First-principles data

Crystal	Space group	Functional	Result	measured
orthorhombic Sr₂MnNpSe₅	Cmc2₁	r²SCAN+rVV10	energy above hull 24 meV/atom; cohesive energy 4.66 eV/atom; density 5.89 g/cm³; formation energy with spin-orbit coupling -1.786 eV/atom	-
monoclinic K₂Mg₂TeO₆	C2/m	r2SCAN	energy above hull 0.0 meV/atom; cohesive energy 4.33 eV/atom; density 3.83 g/cm³; formation energy with spin-orbit coupling -2.098 eV/atom	-
C16H10Br2F4N6O2	P-1	r²SCAN+rVV10	energy above hull 302 meV/atom; cohesive energy 4.98 eV/atom; density 2.10 g/cm³	-
monoclinic cobalt dioxide	C2/m	r²SCAN+U+rVV10	energy above hull 200 meV/atom; density 5.07 g/cm³	-
Rb4La3USe8	R-3m	r²SCAN+rVV10	energy above hull 1 meV/atom; cohesive energy 4.70 eV/atom; density 5.08 g/cm³; formation energy with spin-orbit coupling -1.961 eV/atom	-
tetragonal protactinium tetrachloride	I4₁/a	r²SCAN+rVV10	energy above hull 0.0 meV/atom; cohesive energy 4.72 eV/atom; density 4.84 g/cm³; formation energy with spin-orbit coupling -2.294 eV/atom	PaCl4 (I41/amd): formation enthalpy -1043.1 kJ/mol (298 K); PaCl4 (ThCl4 type, body-centred tetragonal, I41/amd): density 4.72 g/cm³ (X-ray density, X-ray diffraction)
trigonal K₃USi₂O₈	P3̄m1	r²SCAN+U	energy above hull 48 meV/atom; density 4.02 g/cm³	-
tetragonal Ba₄BiTe₂Cl	I4/mmm	r²SCAN+rVV10	energy above hull 49 meV/atom; cohesive energy 4.20 eV/atom; density 5.18 g/cm³; formation energy with spin-orbit coupling -1.967 eV/atom	-
orthorhombic Ba₂HCl₃	Ibam	r²SCAN+rVV10	energy above hull 58 meV/atom; cohesive energy 4.20 eV/atom; density 3.94 g/cm³	-
monoclinic Si₃PH₉	P2₁/c	r²SCAN+rVV10	energy above hull 8 meV/atom; cohesive energy 3.02 eV/atom; density 1.17 g/cm³	-
monoclinic PbPuV₂O₈	C2/m	r²SCAN+U	energy above hull 28 meV/atom; density 5.76 g/cm³	-
trigonal MnThBr₆	P3̄1m	r²SCAN+U+rVV10	energy above hull 91 meV/atom; density 4.68 g/cm³; formation energy with spin-orbit coupling -1.614 eV/atom	-